{"formula": "amorphous (ZnO)0.58(SiO2)0.3(WO3)0.12", "xc": "r2SCAN+rVV10", "remark": "a learned potential made the glass; this method failed its lab check; its conductivities tend to be low", "Allen-Feldman thermal conductivity at 300 K [W/m-K]": 0.594, "thermal diffusivity at 300 K [mm²/s]": 0.265}
{"formula": "melt-quenched amorphous Ta2O5–Al2O3–TiO2 (46.2 mol% Ta2O5, 24.8 mol% Al2O3, 29.1 mol% TiO2)", "xc": "r2SCAN+rVV10", "remark": "a learned potential made the glass; this method failed its lab check; its conductivities tend to be low", "Allen-Feldman thermal conductivity at 300 K [W/m-K]": 0.768, "thermal diffusivity at 300 K [mm²/s]": 0.335}
{"formula": "amorphous Si51H49 at 1.760 g/cm³", "xc": "r2SCAN+rVV10", "remark": "a learned potential made the glass; this method failed its lab check; its conductivities tend to be low", "Allen-Feldman thermal conductivity at 300 K [W/m-K]": 0.445, "thermal diffusivity at 300 K [mm²/s]": 0.259}
{"formula": "amorphous In71Sn18Al11 oxide", "xc": "r2SCAN+rVV10", "remark": "a learned potential made the glass; this method failed its lab check; its conductivities tend to be low", "Allen-Feldman thermal conductivity at 300 K [W/m-K]": 0.777, "thermal diffusivity at 300 K [mm²/s]": 0.315}
{"formula": "amorphous (HfO2)0.601(SrO)0.301(Al2O3)0.036(ZrO2)0.062", "xc": "r2SCAN+rVV10", "remark": "a learned potential made the glass; this method failed its lab check; its conductivities tend to be low", "Allen-Feldman thermal conductivity at 300 K [W/m-K]": 0.697, "thermal diffusivity at 300 K [mm²/s]": 0.305}
{"formula": "amorphous Hf0.8Zr0.11Mg0.09O1.057N0.569", "xc": "r2SCAN+rVV10", "remark": "a learned potential made the glass; this method failed its lab check; its conductivities tend to be low", "Allen-Feldman thermal conductivity at 300 K [W/m-K]": 0.822, "thermal diffusivity at 300 K [mm²/s]": 0.331}
{"formula": "amorphous Ge23As28Se32S17", "xc": "r2SCAN+rVV10", "remark": "a learned potential made the glass; this method failed its lab check; its conductivities tend to be low", "Allen-Feldman thermal conductivity at 300 K [W/m-K]": 0.157, "thermal diffusivity at 300 K [mm²/s]": 0.115}
{"formula": "amorphous (SnO2)0.717(HfO2)0.196(In2O3)0.087", "xc": "r2SCAN+rVV10", "remark": "a learned potential made the glass; this method failed its lab check; its conductivities tend to be low", "Allen-Feldman thermal conductivity at 300 K [W/m-K]": 0.818, "thermal diffusivity at 300 K [mm²/s]": 0.329}
{"formula": "amorphous Sn7Te62S31", "xc": "r2SCAN+rVV10", "remark": "a learned potential made the glass; this method failed its lab check; its conductivities tend to be low", "Allen-Feldman thermal conductivity at 300 K [W/m-K]": 0.144, "thermal diffusivity at 300 K [mm²/s]": 0.119}
{"formula": "amorphous (ZnO)0.469(SnO2)0.413(In2O3)0.117", "xc": "r2SCAN+rVV10", "remark": "a learned potential made the glass; this method failed its lab check; its conductivities tend to be low", "Allen-Feldman thermal conductivity at 300 K [W/m-K]": 0.801, "thermal diffusivity at 300 K [mm²/s]": 0.310}